Calculated properties

## Pd2Zn (space group Pnma)
r2SCAN meta-GGA results
Pd-4d N(E_F) per eV per Pd atom: 0.17
Zn-3d N(E_F) per eV per Zn atom: 0.006

## Mg6Ni (space group P-1)
r2SCAN meta-GGA results
Ni-3d N(E_F) per eV per Ni atom: 0.41

## cubic ZrCoPtIn intermetallic (space group F-43m)
r2SCAN meta-GGA results
Zr-4d N(E_F) per eV per Zr atom: 0.41
Co-3d N(E_F) per eV per Co atom: 0.18
Pt-5d N(E_F) per eV per Pt atom: 0.18
In-5s N(E_F) per eV per In atom: 0.011
In-5p N(E_F) per eV per In atom: 0.18

## trigonal La2Au6Sn intermetallic (space group P-3m1)
r2SCAN meta-GGA results
La-5d N(E_F) per eV per La atom: 0.79
La-4f N(E_F) per eV per La atom: 0.094
Au-5d N(E_F) per eV per Au atom: 0.064
Sn-5s N(E_F) per eV per Sn atom: 0.049
Sn-5p N(E_F) per eV per Sn atom: 0.44